Calculated properties

magnesium zirconate (MgZrO3) (space group #99)
functional: MACE-MPA-0+D3(BJ) (machine-learned potential)
unit cell volume (5 atoms): 73.11 Å³
volume per atom: 14.62 Å³

Mg8CuAg7Sb8 (space group #5)
functional: r2SCAN+rVV10
unit cell volume: 1044 Å³
number of formula units Z: 2